Computed values

When ScHf2ZrTaC5 (R3m) is calculated with r2SCAN meta-GGA, the density is 9.89 g/cm³, the cohesion energy is 7.77 eV per atom and the total DOS at the Fermi energy is 0.139 per eV per atom.

When Ti3Zn2O8 (P4_332, No. 212) is calculated with r2SCAN meta-GGA, the bulk modulus K is 140 GPa.

We ran r2SCAN meta-GGA on Fe3V2 (I4/mmm, No. 139) and found that its Drude plasma energy ħΩ_p is 4.59 eV, its Fermi-surface rms average of vF is 4.14 ×10⁵ m/s, its resistivity–mean free path product (ρλ) is 10.3 ×10⁻¹⁶ Ω m², its smallest principal plasma frequency is 4.53 eV, its largest principal plasma frequency is 4.62 eV and its electrical resistivity times electron mean free path (ρ·λ) for transport along the best axis is 9.79 ×10⁻¹⁶ Ω m².

We ran r2SCAN meta-GGA on Rh12Y2Si7 (P-3, No. 147) and found that its volume is 14.8 Å³/atom.

When the (001) facet of CrBa5N5 (C2/m, No. 12) (terminated by Ba over N, from the bulk band edges) is calculated with r2SCAN+rVV10, the E_vac − E_CBM is 2.37 eV.

When a P-on-Si substitution in HfNa2Si2O7 (P-1, No. 2) (2i site at (0.19, 0.56, 0.66), under the growth conditions most favorable for the defect) is calculated with r2SCAN with HSE06 band edges, the defect formation energy at the valence band maximum (q = +1) is -3.48 eV and the defect formation energy at the valence band maximum (q = -1) is 6.34 eV.

We ran CHGNet 0.3.0 (machine-learned potential) on HgLaMg2P3 (P6_3/mmc, No. 194) (+1.2% uniaxial deformation along [11-20]) and found that its lowest q = 0 optical phonon frequency ν_opt (minus sign if imaginary) is 18.25 cm^-1.

When Cd4Hg2S3Se3 (P3m1, No. 156) is calculated with HSE06 hybrid DFT, the lowest q = 0 optical phonon frequency ν_opt (minus sign if imaginary) is 19.92 cm^-1.

We ran r2SCAN+DMFT at 600 K with a fixed double counting, paramagnetic on Zn4Fe3 (I4/mmm, No. 139) (double counting: fixed, bands: r2scan, kelvin: 600) and found that its DMFT gap in the paramagnetic phase is 0.0 eV, its largest long-lived local moment along one axis in paramagnetic DMFT is 2.03 μ_B and its largest DMFT instantaneous on-site magnetic moment (z component) is 2.44 μ_B.

When Al3CdLi4 (P-4m2, No. 115) is calculated with r2SCAN meta-GGA, the zz component of the Cd electric-field-gradient tensor in its principal axis system is -1.08 ×10²¹ V/m² and the ηQ(Cd) is 0.00.

When rock-salt BaO (Fm-3m, No. 225) (under biaxial strain of +1% in the (001) plane, other dimensions fixed) is calculated with rigid-ion Morse (force field), the E_strain is 1.932 meV per atom and the ⟨σ∥⟩ (tension positive) is 1.443 GPa.

When BiZr2 (Cmcm, No. 63) is calculated with r2SCAN meta-GGA, the average Bader volume of Zr is 19.8 Å^3 and the average Bader volume of Bi is 30.4 Å^3.